Simulation summary

With DFT-PBE, we obtain for tetragonal VBa3O5 (I4/mcm) a unit-cell volume of 646.3 Å³, a number of formula units Z of 4 and a volume per atom of 17.95 Å³.